Calculated properties

Q: What does r²SCAN+rVV10 give for MnRbTe2 [I-4m2]?
A: The E_above_hull is 138 meV per atom, the cohesive energy of the solid is 3.06 eV atom⁻¹, the DOS at the Fermi level is 0.38 per eV per atom, the bare linear specific-heat coefficient γb is 3.56 mJ/(mol K²), the ρ is 4.76 g/cm3 and the formation enthalpy with spin-orbit coupling is -0.731 eV atom⁻¹.

Task: estimate the r2SCAN result for Sc5Sb4S [I4/mmm].
Answer: E_above_hull 55 meV per atom, cohesive energy of the solid 4.60 eV atom⁻¹, DOS at the Fermi level 0.26 per eV per atom, bare linear specific-heat coefficient γb 6.2 mJ/(mol K²), ρ 5.15 g/cm3 and formation enthalpy with spin-orbit coupling -1.270 eV atom⁻¹

Q: What does r2SCAN give for SrZn2InSn [I4mm]?
A: The E_above_hull is 41 meV per atom, the cohesive energy of the solid is 2.46 eV atom⁻¹, the DOS at the Fermi level is 0.23 per eV per atom, the bare linear specific-heat coefficient γb is 2.65 mJ/(mol K²), the ρ is 6.18 g/cm3 and the formation enthalpy with spin-orbit coupling is -0.379 eV atom⁻¹.

Q: What does r2SCAN give for Pt6Rh2Sn [P4_2/mnm]?
A: The E_above_hull is 25 meV per atom, the cohesive energy of the solid is 5.52 eV atom⁻¹, the DOS at the Fermi level is 0.96 per eV per atom, the bare linear specific-heat coefficient γb is 20.43 mJ/(mol K²), the ρ is 17.99 g/cm3 and the formation enthalpy with spin-orbit coupling is -0.150 eV atom⁻¹.

Task: estimate the r2SCAN result for Al3In8Sr3 [Immm].
Answer: E_above_hull 82 meV per atom, cohesive energy of the solid 2.86 eV atom⁻¹, DOS at the Fermi level 0.38 per eV per atom, bare linear specific-heat coefficient γb 12.5 mJ/(mol K²) and ρ 5.70 g/cm3

Q: What does r2SCAN give for FeNb2V3 [P6_3/mmc]?
A: The E_above_hull is 0.0 meV per atom, the cohesive energy of the solid is 5.33 eV atom⁻¹, the DOS at the Fermi level is 0.74 per eV per atom, the bare linear specific-heat coefficient γb is 10.50 mJ/(mol K²) and the ρ is 7.46 g/cm3.

Task: estimate the r²SCAN+rVV10 result for GeSe4Y6 [Cmcm].
Answer: E_above_hull 56 meV per atom, cohesive energy of the solid 5.43 eV atom⁻¹, DOS at the Fermi level 0.53 per eV per atom, bare linear specific-heat coefficient γb 13.8 mJ/(mol K²) and ρ 5.65 g/cm3

Task: estimate the r2SCAN result for Nb5Sn3Zn [P6_3/mcm].
Answer: E_above_hull 0.0 meV per atom, cohesive energy of the solid 5.03 eV atom⁻¹, DOS at the Fermi level 0.63 per eV per atom, bare linear specific-heat coefficient γb 13.32 mJ/(mol K²), ρ 8.83 g/cm3 and formation enthalpy with spin-orbit coupling -0.212 eV atom⁻¹

Task: estimate the r2SCAN result for AgAs2LiRa [I-4m2].
Answer: E_above_hull 0.0 meV per atom, cohesive energy of the solid 3.09 eV atom⁻¹, DOS at the Fermi level 0.09 per eV per atom, bare linear specific-heat coefficient γb 1.05 mJ/(mol K²), ρ 6.87 g/cm3 and formation enthalpy with spin-orbit coupling -0.759 eV atom⁻¹

Q: What does r2SCAN give for Al3Ba2Mg9 [C2/c]?
A: The E_above_hull is 20 meV per atom, the cohesive energy of the solid is 2.27 eV atom⁻¹, the DOS at the Fermi level is 0.33 per eV per atom, the bare linear specific-heat coefficient γb is 10.9 mJ/(mol K²) and the ρ is 2.70 g/cm3.

Q: What does r2SCAN give for CuPdSe2 [Pmna]?
A: The E_above_hull is 35 meV per atom, the cohesive energy of the solid is 3.52 eV atom⁻¹, the DOS at the Fermi level is 0.29 per eV per atom, the bare linear specific-heat coefficient γb is 2.76 mJ/(mol K²) and the ρ is 6.36 g/cm3.

Q: What does r2SCAN give for CaAu5Al [I-4m2]?
A: The E_above_hull is 13 meV per atom, the cohesive energy of the solid is 3.77 eV atom⁻¹, the DOS at the Fermi level is 0.33 per eV per atom, the bare linear specific-heat coefficient γb is 5.46 mJ/(mol K²), the ρ is 13.21 g/cm3 and the formation enthalpy with spin-orbit coupling is -0.527 eV atom⁻¹.

Q: What does r2SCAN give for AuGe2In3La3 [P-62m]?
A: The E_above_hull is 24 meV per atom, the cohesive energy of the solid is 4.14 eV atom⁻¹, the DOS at the Fermi level is 0.58 per eV per atom, the bare linear specific-heat coefficient γb is 12.24 mJ/(mol K²), the ρ is 7.98 g/cm3 and the formation enthalpy with spin-orbit coupling is -0.795 eV atom⁻¹.

Task: estimate the r²SCAN+rVV10 result for AsLa4Se3 [Pm-3m].
Answer: E_above_hull 0.0 meV per atom, cohesive energy of the solid 5.71 eV atom⁻¹, DOS at the Fermi level 0.49 per eV per atom, bare linear specific-heat coefficient γb 9.20 mJ/(mol K²) and ρ 6.34 g/cm3

Q: What does r2SCAN give for AgCoLa2 [P2_1/m]?
A: The E_above_hull is 68 meV per atom, the cohesive energy of the solid is 3.97 eV atom⁻¹, the DOS at the Fermi level is 0.59 per eV per atom, the bare linear specific-heat coefficient γb is 5.56 mJ/(mol K²) and the ρ is 7.13 g/cm3.

Task: estimate the r2SCAN result for IrRu2W [Amm2].
Answer: E_above_hull 15 meV per atom, cohesive energy of the solid 7.15 eV atom⁻¹, DOS at the Fermi level 0.63 per eV per atom, bare linear specific-heat coefficient γb 5.96 mJ/(mol K²), ρ 16.96 g/cm3 and formation enthalpy with spin-orbit coupling -0.222 eV atom⁻¹

Task: estimate the r2SCAN result for Al3PtSc4 [P4/mmm].
Answer: E_above_hull 37 meV per atom, cohesive energy of the solid 4.76 eV atom⁻¹, DOS at the Fermi level 0.36 per eV per atom, bare linear specific-heat coefficient γb 6.80 mJ/(mol K²), ρ 5.04 g/cm3 and formation enthalpy with spin-orbit coupling -0.684 eV atom⁻¹

Q: What does r2SCAN give for Ag8Y [I4/mmm]?
A: The E_above_hull is 77 meV per atom, the cohesive energy of the solid is 3.05 eV atom⁻¹, the DOS at the Fermi level is 0.33 per eV per atom, the bare linear specific-heat coefficient γb is 6.93 mJ/(mol K²) and the ρ is 9.45 g/cm3.

Task: estimate the r2SCAN result for MnSb2Ti4 [I4/mcm].
Answer: E_above_hull 24 meV per atom, cohesive energy of the solid 4.33 eV atom⁻¹, DOS at the Fermi level 0.41 per eV per atom, bare linear specific-heat coefficient γb 6.72 mJ/(mol K²), ρ 6.08 g/cm3 and formation enthalpy with spin-orbit coupling -0.462 eV atom⁻¹

Q: What does r2SCAN give for Fe2HfIn [Pmma]?
A: The E_above_hull is 102 meV per atom, the cohesive energy of the solid is 4.63 eV atom⁻¹, the DOS at the Fermi level is 0.53 per eV per atom, the bare linear specific-heat coefficient γb is 5.04 mJ/(mol K²), the ρ is 10.05 g/cm3 and the formation enthalpy with spin-orbit coupling is -0.106 eV atom⁻¹.

Q: What does r2SCAN give for MgNZr3 [C2/m]?
A: The E_above_hull is 64 meV per atom, the cohesive energy of the solid is 5.49 eV atom⁻¹, the DOS at the Fermi level is 0.57 per eV per atom, the bare linear specific-heat coefficient γb is 6.75 mJ/(mol K²) and the ρ is 5.55 g/cm3.

Task: estimate the r²SCAN+rVV10 result for LaCeSe2S [Cmcm].
Answer: E_above_hull 19 meV per atom, cohesive energy of the solid 5.75 eV atom⁻¹, DOS at the Fermi level 0.12 per eV per atom, bare linear specific-heat coefficient γb 1.35 mJ/(mol K²) and ρ 5.57 g/cm3

Task: estimate the r2SCAN result for Pd4PtCu3 [Immm].
Answer: E_above_hull 51 meV per atom, cohesive energy of the solid 4.28 eV atom⁻¹, DOS at the Fermi level 0.79 per eV per atom, bare linear specific-heat coefficient γb 14.80 mJ/(mol K²), ρ 12.25 g/cm3 and formation enthalpy with spin-orbit coupling -0.060 eV atom⁻¹

Task: estimate the r2SCAN result for HfIrNi [Cmcm].
Answer: E_above_hull 65 meV per atom, cohesive energy of the solid 6.75 eV atom⁻¹, DOS at the Fermi level 0.56 per eV per atom, bare linear specific-heat coefficient γb 3.93 mJ/(mol K²), ρ 16.02 g/cm3 and formation enthalpy with spin-orbit coupling -0.698 eV atom⁻¹